{"compound": "Zr3PdPt2ZnAl2", "space_group": "Amm2", "method": "r2SCAN", "bare intraband plasma frequency ħω_p [eV]": 3.39, "smallest principal value of unscreened ħω_p [eV]": 1.34, "lowest plasmon excitation energy [eV]": 15.86, "solar absorptance at zero transmittance [%]": 44, "VLT (10 nm film) [%]": 17, "spectral extent of optical hyperbolicity [eV]": 0.30}
{"compound": "Ca2YAgAu2In3", "space_group": "Amm2", "method": "r2SCAN", "bare intraband plasma frequency ħω_p [eV]": 3.98, "smallest principal value of unscreened ħω_p [eV]": 3.15, "lowest plasmon excitation energy [eV]": 11.52, "negative of the ratio of the real to the imaginary part of the permittivity at 633 nm": 0.52, "solar absorptance at zero transmittance [%]": 37, "VLT (10 nm film) [%]": 29}
{"compound": "Rh2SbAs", "space_group": "Pmc21", "method": "r2SCAN", "bare intraband plasma frequency ħω_p [eV]": 2.88, "smallest principal value of unscreened ħω_p [eV]": 2.28, "lowest plasmon excitation energy [eV]": 19.60, "solar absorptance at zero transmittance [%]": 48, "VLT (10 nm film) [%]": 22, "spectral extent of optical hyperbolicity [eV]": 0.00}
{"compound": "Li2Sr2Ge3 (lithium strontium germanide)", "space_group": "Cmcm", "method": "r2SCAN", "bare intraband plasma frequency ħω_p [eV]": 2.59, "smallest principal value of unscreened ħω_p [eV]": 1.93, "lowest plasmon excitation energy [eV]": 12.82, "solar absorptance at zero transmittance [%]": 61, "VLT (10 nm film) [%]": 43, "spectral extent of optical hyperbolicity [eV]": 0.00}
{"compound": "V3C (vanadium carbide)", "space_group": "Pmmn", "method": "r2SCAN", "bare intraband plasma frequency ħω_p [eV]": 3.33, "smallest principal value of unscreened ħω_p [eV]": 2.63, "lowest plasmon excitation energy [eV]": 15.69, "solar absorptance at zero transmittance [%]": 41, "VLT (10 nm film) [%]": 16, "spectral extent of optical hyperbolicity [eV]": 0.00}
{"compound": "Y2NiIr intermetallic", "space_group": "Amm2", "method": "r2SCAN", "bare intraband plasma frequency ħω_p [eV]": 3.85, "smallest principal value of unscreened ħω_p [eV]": 3.04, "lowest plasmon excitation energy [eV]": 9.23, "negative of the ratio of the real to the imaginary part of the permittivity at 633 nm": 0.06, "solar absorptance at zero transmittance [%]": 42, "VLT (10 nm film) [%]": 20}
{"compound": "CaSn2Ge (calcium tin germanide)", "space_group": "P4/mmm", "method": "r2SCAN", "bare intraband plasma frequency ħω_p [eV]": 5.79, "smallest principal value of unscreened ħω_p [eV]": 5.68, "lowest plasmon excitation energy [eV]": 13.91, "negative of the ratio of the real to the imaginary part of the permittivity at 633 nm": 1.3, "solar absorptance at zero transmittance [%]": 18, "VLT (10 nm film) [%]": 16}
{"compound": "La4AuIn intermetallic", "space_group": "P21/m", "method": "r2SCAN", "bare intraband plasma frequency ħω_p [eV]": 2.13, "smallest principal value of unscreened ħω_p [eV]": 2.00, "lowest plasmon excitation energy [eV]": 11.41, "negative of the ratio of the real to the imaginary part of the permittivity at 633 nm": 0.39, "solar absorptance at zero transmittance [%]": 37, "VLT (10 nm film) [%]": 25}